Calculated properties

With DFT (r2SCAN), we obtain for BaTh10MgP12 (P63/mmc, no. 194) a cell volume of 1226 Å³ and a number of atoms in the cell of 48.
With DFT (r2SCAN), we obtain for Pt3Pb2Sb (Cmcm) a unit cell volume (Z = 4) of 526.1 Å³ and a volume per atom of 21.92 Å³.
Calculations on Rb3MoO3F3 (R3, no. 146) with optB88-vdW yield a unit-cell volume (hexagonal axes, 30 atoms) of 566.3 Å³ and a volume per atom of 18.88 Å³.
With DFT (r2SCAN), we obtain for CuCm2(SO4)2(TeO3)2 (P-1) a unit-cell volume of 293.6 Å³ and a number of atoms in the cell of 21.
Calculations on CdSn4Te5 (I4/mmm) with PET-MAD-S 1.6 (machine-learned potential) yield a unit cell volume of 632.8 Å³ and a number of atoms in the cell of 20.
With PET-OMAD-S (machine-learned potential), we obtain for Sc2GaN3 (Pmmm, no. 47) a unit cell volume of 127.8 Å³ and a number of formula units Z of 2.
Calculations on IrCoNiSi6 (I4mm, no. 107) with SevenNet-l3i5 (machine-learned potential) yield a cell volume V (Z = 2) of 249.1 Å³ and a volume per atom of 13.84 Å³.
With r²SCAN+rVV10, we obtain for Ca2RuO4 (Pbca) a volume of the unit cell (28 atoms) of 348.0 Å³.
Calculations on MoZnAl2 (I-4m2) with DFT (r2SCAN) yield a unit-cell volume (Z = 2) of 115.9 Å³.
With B3LYP, we obtain for D03 Fe3Ga (Fm-3m, no. 225) a cell volume V of 210.4 Å³ and a number of atoms in the cell of 16.
Calculations on zirconium orthosilicate (ZrSiO4) (I41/amd, no. 141) with DFT-PBEsol yield a conventional cell volume of 261.9 Å³, a number of formula units Z of 4 and a volume per atom of 10.91 Å³.
With SOGGA, we obtain for TaCo (Pm-3m, no. 221) (remark: not the ground state) a conventional cell volume (Z = 1) of 27.89 Å³.
Calculations on TlKPb2I6 (P4/mmm, no. 123) with PET-MAD-S 1.6 (machine-learned potential) yield a volume of the unit cell (10 atoms) of 496.6 Å³ and a volume per atom of 49.66 Å³.
With DFT (LDA), we obtain for Rb2NbSeBr3F2 (Fmm2, no. 42) a cell volume V (36 atoms) of 953.7 Å³.
Calculations on K2TaNbO6 (Fm-3m) with DFT (r2SCAN) yield a cell volume V of 509.4 Å³ and a number of atoms in the cell of 40.
With DFT-PBEsol, we obtain for elpasolite Cs2NaScF6 (Fm-3m) a unit-cell volume (40 atoms) of 679.8 Å³.
Calculations on Co3Ni3Cd2C2 (P4mm) with DFT-PBE yield a volume of the unit cell of 113.9 Å³, a number of atoms in the cell of 10 and a volume per atom of 11.39 Å³.
Calculations on ordered Ge0.5Sn0.5Se (P4/mmm, no. 123) with hybrid DFT (HSE06) yield a cell volume of 99.09 Å³ and a number of atoms in the cell of 4.
With MACE-MPA-0 (machine-learned potential), we obtain for ZrNb2C2 (R-3m, no. 166) a unit-cell volume (hexagonal axes) of 204.7 Å³, a number of atoms in the cell of 15 and a volume per atom of 13.65 Å³.
With DFT (r2SCAN), we obtain for Sc4Co2Ni (R-3m, no. 166) a conventional cell volume (hexagonal axes, Z = 3) of 358.5 Å³.
With DFT (r2SCAN), we obtain for Gd2MgO2Se2 (R-3m, no. 166) a volume of the unit cell (hexagonal axes) of 392.7 Å³ and a number of formula units Z of 3.
Calculations on Ge2STe (R3m, no. 160) with DFT (LDA) yield a volume of the unit cell (hexagonal axes) of 267.2 Å³ and a number of formula units Z of 3.
Calculations on N3S4Cl (P21/m, no. 11) with r²SCAN+D4 yield a volume of the unit cell of 329.3 Å³, a number of formula units Z of 2 and a volume per atom of 20.58 Å³.
With DFT-PBEsol, we obtain for sinoite (disilicon dinitride oxide) a unit cell volume of 240.0 Å³, a number of atoms in the cell of 20 and a volume per atom of 12.00 Å³.
Calculations on Ti3Ta5C4 (P21, no. 4) with DFT (r2SCAN) yield a unit cell volume (Z = 2) of 324.5 Å³.
Calculations on Zn3GeSSe2Te (Pm, no. 6) with DFT-PBE yield a volume of the conventional unit cell of 194.9 Å³ and a number of formula units Z of 1.
Calculations on TiV2 (I4/mmm, no. 139) with hybrid DFT (HSE06) yield a unit cell volume (Z = 2) of 87.22 Å³.
Calculations on scandium tantalate (ScTaO4) (Cmc21, no. 36) with SevenNet-l3i5 (machine-learned potential) yield a conventional cell volume (24 atoms) of 314.4 Å³.
Calculations on LiCuGa2Se3S (Cm, no. 8) with r²SCAN+D3(BJ)-ATM yield a volume of the conventional unit cell (16 atoms) of 338.2 Å³.
With DFT (r2SCAN), we obtain for RuNi (P4/mmm, no. 123) a volume of the unit cell (Z = 1) of 24.15 Å³.
Calculations on ordered Hf0.5Zr0.5Co (P4/mmm, no. 123) with DFT (r2SCAN) yield a unit cell volume (4 atoms) of 64.88 Å³.
Calculations on Ba2ZnO2I2 (C2/m, no. 12) with DFT (r2SCAN) yield a volume of the unit cell of 392.2 Å³ and a number of atoms in the cell of 14.